DFT results

[r²SCAN + SOC] Pb2Bi2Se5 (P-3m1), electrons (remark: The undoped crystal's own electrons and holes change the coefficient by 10 μV/K or more up to 10¹⁹ per cm³ at 600 K and up to 10¹⁹ at 900 K, and the second set's often at heavier doping and lower temperature too. Those values, of which some even have their sign reversed, hang on the gap, and on giving electrons and holes the same relaxation time. r2SCAN usually makes a gap too narrow. HSE06 gives these bands a gap of 0.30 eV): maximum power factor per unit relaxation time (PF/τ) at room temperature = 1.5 ×10¹⁰ W/(m K² s), maximum power factor per unit relaxation time (PF/τ) at 600 K = 10 ×10¹⁰ W/(m K² s), maximum power factor per unit relaxation time (PF/τ) at 900 K = 26 ×10¹⁰ W/(m K² s)
[HSE06 + SOC] TiSnO4 (I41md), electrons: maximum power factor per unit relaxation time (PF/τ) at room temperature = 4.6 ×10¹⁰ W/(m K² s), maximum power factor per unit relaxation time (PF/τ) at 600 K = 13 ×10¹⁰ W/(m K² s), maximum power factor per unit relaxation time (PF/τ) at 900 K = 22 ×10¹⁰ W/(m K² s)